Computed values

crystal & space group & functional & result \\
\hline
Sc$_{4}$NiSi$_{5}$ & Pmmn & PBE & volume of the unit cell (20 atoms) 338.0 Å³; volume per atom 16.90 Å³ \\
CdHgSTe & R3m & PBEsol & cell volume V (hexagonal axes) 354.4 Å³; number of formula units Z 3 \\
cubic CsCdCl$_{3}$ & Pm$\bar{3}$m & r2SCAN & unit cell volume 145.3 Å³; number of atoms in the cell 5 \\
In$_{3}$Ge$_{2}$ & R$\bar{3}$m & LDA & unit cell volume (hexagonal axes, 15 atoms) 333.9 Å³ \\